DFT results

Task: estimate the SevenNet-l3i5 (machine-learned potential) result for tetragonal Ti2NbCN2 (space group I4mm).
Answer: shear modulus (Hill average) 149.4 GPa, Young's modulus (Hill average) 377.3 GPa, elastic constant C11 469.9 GPa, elastic constant C12 211.1 GPa, elastic constant C13 137.6 GPa and elastic constant C33 474.3 GPa

Task: estimate the rSCAN result for RbKTe (space group F-43m).
Answer: shear modulus (Hill average) 5.90 GPa, Young's modulus (Hill average) 15.41 GPa, highest zone-centre vibration of the computed cell 95.66 cm⁻¹, Poisson's ratio (Hill average) 0.305, longitudinal speed of sound in a polycrystal 2.714 km/s and transverse speed of sound in a polycrystal 1.438 km/s